Calculated properties

- SrLaCuTe2Se in Cmcm: r²SCAN+rVV10 and r²SCAN position of the strongest infrared absorption band 129 cm^-1, integrated molar absorption coefficient of the strongest IR band 383 km/mol, total infrared absorption intensity 1132 km/mol, highest infrared-active longitudinal optical mode frequency 200 cm^-1
- yavapaiite-type BaGe(PO4)2 in C2/m, No. 12: r²SCAN position of the strongest infrared absorption band 966 cm^-1, integrated molar absorption coefficient of the strongest IR band 2243 km/mol, total infrared absorption intensity 8908 km/mol, highest infrared-active longitudinal optical mode frequency 1221 cm^-1